DFT results

LaMn₂Si₂C (No. 123) was studied in r2SCAN meta-GGA (remark: metallic, and in good metals electrons carry most of the heat), where its K/G equals 1.25, its longitudinal elastic wave velocity (vl) equals 6.32 km s⁻¹, its vt equals 3.93 km s⁻¹, its average elastic wave velocity vm equals 4.34 km s⁻¹, its TD equals 522 K and its minimal lattice thermal conductivity (k_min) equals 1.3 W/(m K).
Within r2SCAN meta-GGA, infinite-layer CaCuO₂ is found to have a K/G of 1.83, a longitudinal elastic wave velocity (vl) of 6.99 km s⁻¹, a vt of 3.93 km s⁻¹, an average elastic wave velocity vm of 4.38 km s⁻¹, a TD of 575 K and a minimal lattice thermal conductivity (k_min) of 1.6 W/(m K).
Within r2SCAN meta-GGA, Ca2Mg3Pt2Ga (Cm) (remark: metallic, and in good metals electrons carry most of the heat) is found to have a K/G of 2.05, a longitudinal elastic wave velocity (vl) of 3.94 km s⁻¹, a vt of 2.14 km s⁻¹, an average elastic wave velocity vm of 2.39 km s⁻¹, a TD of 255 K and a minimal lattice thermal conductivity (k_min) of 0.59 W/(m K).
Within r2SCAN+rVV10, magnesium hexafluoroantimonate (MgSb₂F₁₂) (No. 5) is found to have a K/G of 1.49, a longitudinal elastic wave velocity (vl) of 3.48 km s⁻¹, a vt of 2.08 km s⁻¹, an average elastic wave velocity vm of 2.30 km s⁻¹, a TD of 294 K and a minimal lattice thermal conductivity (k_min) of 0.78 W/(m K).
Ca8Ag2In (Cm) was studied in r2SCAN meta-GGA (remark: metallic, and in good metals electrons carry most of the heat), where its K/G equals 2.23, its longitudinal elastic wave velocity (vl) equals 3.69 km s⁻¹, its vt equals 1.96 km s⁻¹, its average elastic wave velocity vm equals 2.19 km s⁻¹, its TD equals 203 K and its minimal lattice thermal conductivity (k_min) equals 0.41 W/(m K).
perovskite sodium antimonate was studied in r2SCAN meta-GGA, where its K/G equals 1.40, its longitudinal elastic wave velocity (vl) equals 7.18 km s⁻¹, its vt equals 4.34 km s⁻¹, its average elastic wave velocity vm equals 4.80 km s⁻¹, its TD equals 637 K and its minimal lattice thermal conductivity (k_min) equals 1.8 W/(m K).
MgNb₄O₁₀ (No. 1) was studied in r2SCAN meta-GGA, where its K/G equals 2.02, its longitudinal elastic wave velocity (vl) equals 7.17 km s⁻¹, its vt equals 3.91 km s⁻¹, its average elastic wave velocity vm equals 4.36 km s⁻¹, its TD equals 570 K and its minimal lattice thermal conductivity (k_min) equals 1.6 W/(m K).
Within r2SCAN+U, AgMn₇O₁₂ (No. 204) (remark: metallic, and in good metals electrons carry most of the heat) is found to have a K/G of 2.71, a longitudinal elastic wave velocity (vl) of 7.29 km s⁻¹, a vt of 3.62 km s⁻¹, an average elastic wave velocity vm of 4.07 km s⁻¹, a TD of 564 K and a minimal lattice thermal conductivity (k_min) of 1.8 W/(m K).
CaAgPdF6 (C2/c) was studied in r2SCAN meta-GGA, where its K/G equals 3.21, its longitudinal elastic wave velocity (vl) equals 3.64 km s⁻¹, its vt equals 1.71 km s⁻¹, its average elastic wave velocity vm equals 1.92 km s⁻¹, its TD equals 232 K and its minimal lattice thermal conductivity (k_min) equals 0.64 W/(m K).
Within r2SCAN meta-GGA, YbAg2 (Imma) (remark: metallic, and in good metals electrons carry most of the heat) is found to have a K/G of 3.23, a longitudinal elastic wave velocity (vl) of 3.05 km s⁻¹, a vt of 1.43 km s⁻¹, an average elastic wave velocity vm of 1.61 km s⁻¹, a TD of 170 K and a minimal lattice thermal conductivity (k_min) of 0.42 W/(m K).
HfRhCuSn (No. 216) was studied in r2SCAN meta-GGA, where its K/G equals 6.81, its longitudinal elastic wave velocity (vl) equals 4.15 km s⁻¹, its vt equals 1.45 km s⁻¹, its average elastic wave velocity vm equals 1.65 km s⁻¹, its TD equals 193 K and its minimal lattice thermal conductivity (k_min) equals 0.61 W/(m K).
Within r2SCAN meta-GGA, CaLaAu₄ (No. 44) (remark: metallic, and in good metals electrons carry most of the heat) is found to have a K/G of 5.57, a longitudinal elastic wave velocity (vl) of 2.91 km s⁻¹, a vt of 1.11 km s⁻¹, an average elastic wave velocity vm of 1.26 km s⁻¹, a TD of 131 K and a minimal lattice thermal conductivity (k_min) of 0.35 W/(m K).
MgHfIn (P63/mmc) was studied in r2SCAN meta-GGA (remark: metallic, and in good metals electrons carry most of the heat), where its K/G equals 1.41, its longitudinal elastic wave velocity (vl) equals 4.50 km s⁻¹, its vt equals 2.72 km s⁻¹, its average elastic wave velocity vm equals 3.00 km s⁻¹, its TD equals 324 K and its minimal lattice thermal conductivity (k_min) equals 0.72 W/(m K).
Within r2SCAN+U, Ni(BF₄)F (No. 15) is found to have a K/G of 1.66, a longitudinal elastic wave velocity (vl) of 4.52 km s⁻¹, a vt of 2.61 km s⁻¹, an average elastic wave velocity vm of 2.90 km s⁻¹, a TD of 382 K and a minimal lattice thermal conductivity (k_min) of 1.1 W/(m K).
Within r2SCAN meta-GGA, Y₆CP₂Te₃ (No. 12) (remark: metallic, and in good metals electrons carry most of the heat) is found to have a K/G of 1.49, a longitudinal elastic wave velocity (vl) of 5.23 km s⁻¹, a vt of 3.12 km s⁻¹, an average elastic wave velocity vm of 3.45 km s⁻¹, a TD of 352 K and a minimal lattice thermal conductivity (k_min) of 0.75 W/(m K).
Within r2SCAN+U, NiMnCr2O6 (R3) is found to have a K/G of 1.89, a longitudinal elastic wave velocity (vl) of 8.40 km s⁻¹, a vt of 4.68 km s⁻¹, an average elastic wave velocity vm of 5.22 km s⁻¹, a TD of 730 K and a minimal lattice thermal conductivity (k_min) of 2.2 W/(m K).
SbBO3 (P-1) was studied in r2SCAN+rVV10, where its K/G equals 1.42, its longitudinal elastic wave velocity (vl) equals 3.63 km s⁻¹, its vt equals 2.19 km s⁻¹, its average elastic wave velocity vm equals 2.42 km s⁻¹, its TD equals 307 K and its minimal lattice thermal conductivity (k_min) equals 0.81 W/(m K).
Within r2SCAN+rVV10, CaBi₂F₁₂ (No. 2) is found to have a K/G of 2.09, a longitudinal elastic wave velocity (vl) of 2.52 km s⁻¹, a vt of 1.36 km s⁻¹, an average elastic wave velocity vm of 1.52 km s⁻¹, a TD of 185 K and a minimal lattice thermal conductivity (k_min) of 0.49 W/(m K).
Within r2SCAN meta-GGA, SrIn(BO₃)₂ (No. 148) (remark: metallic, and in good metals electrons carry most of the heat) is found to have a K/G of 2.63, a longitudinal elastic wave velocity (vl) of 5.98 km s⁻¹, a vt of 3.00 km s⁻¹, an average elastic wave velocity vm of 3.37 km s⁻¹, a TD of 432 K and a minimal lattice thermal conductivity (k_min) of 1.2 W/(m K).
sodium bromite (NaBrO₂) (No. 14) was studied in r2SCAN meta-GGA, where its K/G equals 1.93, its longitudinal elastic wave velocity (vl) equals 3.23 km s⁻¹, its vt equals 1.79 km s⁻¹, its average elastic wave velocity vm equals 2.00 km s⁻¹, its TD equals 231 K and its minimal lattice thermal conductivity (k_min) equals 0.58 W/(m K).
Within r2SCAN meta-GGA, V4Mo3Al (P4/mmm) (remark: metallic, and in good metals electrons carry most of the heat) is found to have a K/G of 3.05, a longitudinal elastic wave velocity (vl) of 6.39 km s⁻¹, a vt of 3.05 km s⁻¹, an average elastic wave velocity vm of 3.43 km s⁻¹, a TD of 421 K and a minimal lattice thermal conductivity (k_min) of 1.2 W/(m K).
La₂SiO₄(CO₃) (No. 2) was studied in r2SCAN meta-GGA, where its K/G equals 2.43, its longitudinal elastic wave velocity (vl) equals 5.87 km s⁻¹, its vt equals 3.02 km s⁻¹, its average elastic wave velocity vm equals 3.39 km s⁻¹, its TD equals 430 K and its minimal lattice thermal conductivity (k_min) equals 1.2 W/(m K).
CaPt₄In₆ (No. 187) was studied in r2SCAN meta-GGA (remark: metallic, and in good metals electrons carry most of the heat), where its K/G equals 4.40, its longitudinal elastic wave velocity (vl) equals 3.65 km s⁻¹, its vt equals 1.52 km s⁻¹, its average elastic wave velocity vm equals 1.72 km s⁻¹, its TD equals 187 K and its minimal lattice thermal conductivity (k_min) equals 0.49 W/(m K).
Within r2SCAN meta-GGA, MnCu₂Au₂ (No. 12) (remark: metallic, and in good metals electrons carry most of the heat) is found to have a K/G of 3.48, a longitudinal elastic wave velocity (vl) of 3.88 km s⁻¹, a vt of 1.77 km s⁻¹, an average elastic wave velocity vm of 1.99 km s⁻¹, a TD of 243 K and a minimal lattice thermal conductivity (k_min) of 0.69 W/(m K).
Sc₄AgGaAl₂ (No. 166) was studied in r2SCAN meta-GGA (remark: metallic, and in good metals electrons carry most of the heat), where its K/G equals 2.21, its longitudinal elastic wave velocity (vl) equals 5.51 km s⁻¹, its vt equals 2.92 km s⁻¹, its average elastic wave velocity vm equals 3.27 km s⁻¹, its TD equals 362 K and its minimal lattice thermal conductivity (k_min) equals 0.87 W/(m K).
Cr₃B₄ (No. 71) was studied in r2SCAN meta-GGA (remark: metallic, and in good metals electrons carry most of the heat), where its K/G equals 1.10, its longitudinal elastic wave velocity (vl) equals 9.08 km s⁻¹, its vt equals 5.81 km s⁻¹, its average elastic wave velocity vm equals 6.39 km s⁻¹, its TD equals 943 K and its minimal lattice thermal conductivity (k_min) equals 2.8 W/(m K).
LaWO₄F (No. 12) was studied in r2SCAN meta-GGA, where its K/G equals 3.77, its longitudinal elastic wave velocity (vl) equals 4.13 km s⁻¹, its vt equals 1.83 km s⁻¹, its average elastic wave velocity vm equals 2.06 km s⁻¹, its TD equals 231 K and its minimal lattice thermal conductivity (k_min) equals 0.61 W/(m K).
InCl (Cmcm) was studied in r2SCAN+rVV10, where its K/G equals 2.34, its longitudinal elastic wave velocity (vl) equals 2.70 km s⁻¹, its vt equals 1.41 km s⁻¹, its average elastic wave velocity vm equals 1.58 km s⁻¹, its TD equals 155 K and its minimal lattice thermal conductivity (k_min) equals 0.33 W/(m K).
Fe3Ni3Ga2 (Pmmm) was studied in r2SCAN meta-GGA (remark: metallic, and in good metals electrons carry most of the heat), where its K/G equals 2.39, its longitudinal elastic wave velocity (vl) equals 5.71 km s⁻¹, its vt equals 2.96 km s⁻¹, its average elastic wave velocity vm equals 3.31 km s⁻¹, its TD equals 433 K and its minimal lattice thermal conductivity (k_min) equals 1.2 W/(m K).
TiPt₉Al₂ (No. 123) was studied in r2SCAN meta-GGA (remark: metallic, and in good metals electrons carry most of the heat), where its K/G equals 2.49, its longitudinal elastic wave velocity (vl) equals 4.71 km s⁻¹, its vt equals 2.41 km s⁻¹, its average elastic wave velocity vm equals 2.70 km s⁻¹, its TD equals 327 K and its minimal lattice thermal conductivity (k_min) equals 0.88 W/(m K).
magnesium molybdate (MgMoO₄) (No. 13) was studied in r2SCAN meta-GGA, where its K/G equals 3.40, its longitudinal elastic wave velocity (vl) equals 6.58 km s⁻¹, its vt equals 3.03 km s⁻¹, its average elastic wave velocity vm equals 3.41 km s⁻¹, its TD equals 441 K and its minimal lattice thermal conductivity (k_min) equals 1.3 W/(m K).
Within r2SCAN meta-GGA, Zn2GaAl3 (P63/mmc) (remark: metallic, and in good metals electrons carry most of the heat) is found to have a K/G of 2.53, a longitudinal elastic wave velocity (vl) of 5.10 km s⁻¹, a vt of 2.59 km s⁻¹, an average elastic wave velocity vm of 2.91 km s⁻¹, a TD of 346 K and a minimal lattice thermal conductivity (k_min) of 0.92 W/(m K).